| crystal | symmetry | system | method | result |
|---|---|---|---|---|
| K2NpSnO6 | Fm-3m | 237Np Mössbauer spectrum | DFT-r2SCAN | Np isomer shift relative to NpAl2 -60 mm/s |
| Rb2NpIr3O12 | R-3m, #166 | Mössbauer signal from 237Np nuclei | DFT-r2SCAN | Np isomer shift relative to NpAl2 -59 mm/s |
| Li4NpO5 | I4/m, #87 | Mössbauer signal from 237Np nuclei | DFT-r2SCAN | Np isomer shift relative to NpAl2 -62 mm/s |
| Cs4Ag3NpBr12 | Im-3m, #229 | Mössbauer signal from 237Np nuclei | DFT-r2SCAN | Np isomer shift relative to NpAl2 0.00 mm/s; Mössbauer quadrupole coupling of neptunium 0.00 mm/s |
| CaAc2NpO6 | P21/c | 237Np Mössbauer spectrum | DFT-r2SCAN | Np isomer shift relative to NpAl2 -11 mm/s |